Simulation summary

HoPtBi (P42/mmc) was studied in SevenNet-l3i5 (machine-learned potential), where its conventional cell volume equals 158.4 Å³, its number of formula units Z equals 2 and its volume per atom equals 26.39 Å³.

LaSi$_{2}$ (No. 191) was studied in r2SCAN, where its conventional cell volume (Z = 1) equals 64.90 Å³.

Within SevenNet-0 (machine-learned potential), BaO (F-43m) is found to have a conventional cell volume of 224.3 Å³ and a number of atoms in the cell of 8.

Al4P2AsSb (R3m) was studied in PET-MAD-S 1.6 (machine-learned potential), where its conventional cell volume (hexagonal axes) equals 556.3 Å³ and its number of atoms in the cell equals 24.

ordered W$_{0.5}$Mo$_{0.5}$ (No. 67) was studied in PET-OMat-S (machine-learned potential), where its conventional cell volume equals 127.9 Å³ and its number of atoms in the cell equals 8.

BaRuIrAs$_{2}$ (No. 119) was studied in r2SCAN, where its conventional cell volume equals 215.8 Å³ and its number of atoms in the cell equals 10.

Li2BaGeO4 (I-42m) was studied in SevenNet-0 (machine-learned potential), where its conventional cell volume (16 atoms) equals 217.0 Å³.

Within r2SCAN, V$_{2}$Tc (No. 65) is found to have a conventional cell volume (Z = 4) of 161.3 Å³.

Na6ZnSb2 (C2/m) was studied in PET-OMAD-S (machine-learned potential), where its conventional cell volume (Z = 2) equals 499.6 Å³.

HfSi2O6 (C222) was studied in PET-OMAD-S (machine-learned potential), where its conventional cell volume equals 304.7 Å³, its number of atoms in the cell equals 18 and its volume per atom equals 16.93 Å³.

Tl$_{2}$CaGeS$_{4}$ (No. 121) was studied in LDA, where its conventional cell volume (16 atoms) equals 376.1 Å³.

Within r2SCAN, V$_{2}$Nb$_{2}$CN$_{3}$ (No. 25) is found to have a conventional cell volume of 79.02 Å³, a number of atoms in the cell of 8 and a volume per atom of 9.877 Å³.

Mn3Ti3O8 (C2/m) was studied in r2SCAN+U, where its conventional cell volume (Z = 2) equals 325.4 Å³.

Within HSEsol, Ag$_{16}$PbMg$_{7}$Ge$_{8}$Se$_{32}$ (No. 1) is found to have a conventional cell volume of 1629 Å³ and a number of atoms in the cell of 64.

Ca$_{4}$Ti$_{3}$O$_{10}$ (No. 61) was studied in r2SCAN+rVV10, where its conventional cell volume equals 788.1 Å³ and its number of formula units Z equals 4.

Within PET-OMat-S (machine-learned potential), Ru$_{2}$ZnSn (No. 123) is found to have a conventional cell volume of 61.32 Å³ and a number of atoms in the cell of 4.